First-principles data

[r2SCAN meta-GGA] KCoCrSe₃ in P2₁/m: bulk modulus K = 30 GPa
[DFT (PBEsol)] Hf₄AuC₂As in P-6m2: ΔEf = -0.9 eV/atom
[r²SCAN+U] AlCr₂VO₆ in R3: in-plane (ab) hole effective mass = 8.1 m_e, hole mass parallel to the c-axis = 5.7 m_e
[HSE06 + spin-orbit coupling] AgHfF5 in Immm, holes: (PF/τ)_max (300 K) = 25 ×10¹⁰ W/(m K² s), (PF/τ)_max (600 K) = 30 ×10¹⁰ W/(m K² s), (PF/τ)_max (900 K) = 27 ×10¹⁰ W/(m K² s)
[PET-OMAD-S (machine-learned potential)] Cd2Zn2STe3 in Pmm2 (remark: without LO-TO splitting): maximum zone-center phonon frequency (no LO-TO splitting) = 249 cm⁻¹
[r2SCAN meta-GGA] MgPd₉Bi₂ in P4/mmm (remark: metallic, and in good metals electrons carry most of the heat): ratio of bulk to shear moduli (K/G) = 2.87, P-wave velocity VP = 4.24 km s⁻¹, shear sound velocity = 2.07 km s⁻¹, vm = 2.32 km s⁻¹, θD = 271 K, glass limit of κ_lat = 0.72 W/mK
[r2SCAN meta-GGA] BaAu₂Al in Pnma: bulk modulus K = 60 GPa
[M06-SX] BaSe2O in P-421m: calculated band gap = 1.3 eV
[r2SCAN meta-GGA] CuNi3Se6 in R3: PDOS(EF) of copper 3d orbitals per eV per atom of Cu = 0.27, PDOS(EF) of nickel 3d orbitals per eV per atom of Ni = 0.55, PDOS(EF) of selenium 4p orbitals per eV per atom of Se = 0.47
[r2SCAN meta-GGA] La4Zr3O12 in P1 (remark: signs depend on the cell's orientation): piezoelectric tensor component e11 = 0.92 C/m², piezoelectric tensor component e12 = 0.65 C/m², piezoelectric tensor component e13 = 1.36 C/m², piezoelectric tensor component e14 = -0.18 C/m², piezoelectric tensor component e15 = -0.77 C/m², piezoelectric tensor component e16 = 0.01 C/m²
[r2SCAN meta-GGA] amorphous Co51B25Cr16Al8 (remark: a learned potential made the glass): mass density (ρ) = 7.197 g/cm3, mean coordination number ⟨r⟩ = 12.015, average distance between bonded atoms = 2.420 angstrom, energy of formation = -0.005 eV/atom
[r²SCAN+rVV10 with HSE06 band edges] monoclinic Y₂MoO₆(100)/rhombohedral LaAlO₃(01-12) stack: CBO (Y₂MoO₆ relative to LaAlO₃) = -1.89 eV
[HSE06, on the structure from r²SCAN+rVV10, of the electrons alone, at long wavelengths] MoB₂S₄ in P-6m2: HSE06 refractive index = 2.842, birefringence Δn calculated with HSE06 = 1.024
[r2SCAN meta-GGA] CrB-type ScGa: Sc-site Vzz = 0.82 ×10²¹ V/m², ηQ(Sc) = 0.42, magnitude of the Sc quadrupole coupling constant = 4.34 MHz, highest Sc NQR frequency = 0.912 MHz, Ga-site Vzz = 2.62 ×10²¹ V/m², ηQ(Ga) = 0.83
[RPBE] Cs2SO4 in Pnma (remark: the highest polar mode's): zone-center TO phonon frequency = 1050 cm⁻¹
[r²SCAN+rVV10] BaCaMgAs₂ in Cmc2₁: F_vib(50 K) = 28 meV/atom, F_vib(100 K) = 23 meV/atom, F_vib(200 K) = 2 meV/atom, F_vib(298 K) = -30 meV/atom, F_vib(600 K) = -173 meV/atom, F_vib(1000 K) = -422 meV/atom